BaIrGe [#129], (001) biaxial strain, ε∥ = +3%, ε⊥ = 0 by PBEsol => lowest zone-center optical phonon frequency (negative if imaginary) 66.68 cm^-1
Kr [#229] by PET-OMAD-S+D3(BJ) (machine-learned potential) => energy relative to hcp 24.20 meV per atom
Zr2Ir3Al [P63/mmc] by r2SCAN => 4d-projected local density of states at the Fermi level per eV per zirconium atom 0.86, 5d-projected local density of states at the Fermi level per eV per iridium atom 0.43, 3p-projected local density of states at the Fermi level per eV per aluminum atom 0.47
Y2As4O9 [#2] by r2SCAN => elastic modulus c44 26.7 GPa, elastic modulus c55 19.1 GPa, elastic modulus c66 39.4 GPa, elastic modulus c14 -2.7 GPa, elastic modulus c15 0.8 GPa, elastic modulus c16 -5.2 GPa